Calculated properties

[HSE] FePt2Mn (space group C2/m) (remark: doubtful: the cell isn't fully relaxed): volume of the conventional unit cell (8 atoms) = 119.5 Å³
[vdW-DF-cx] beta-Sn (space group I41/amd): conventional cell volume (4 atoms) = 112.0 Å³, volume per atom = 28.01 Å³
[PET-OMAD-S (machine-learned potential)] CuCdHgGaTe₄ (space group No. 82): volume of the conventional unit cell (Z = 2) = 488.0 Å³, volume per atom = 30.50 Å³
[r²SCAN] Ga₆AlPSb₆ (space group No. 44): volume of the conventional unit cell = 769.7 Å³, number of formula units Z = 2